* In4Al5As9 (I-4m2), start: r²SCAN, carriers: holes: G0W0@r2SCAN assured density-of-states mass of the holes by G0W0 0.50 mₑ